Calculated properties

* α-lithium azide: r2SCAN cell volume V 87.92 Å³, number of atoms in the cell 8, volume per atom 10.99 Å³
* RhNi₃Mg₈ [C2/m, no. 12]: r²SCAN+rVV10 cell volume V (24 atoms) 394.0 Å³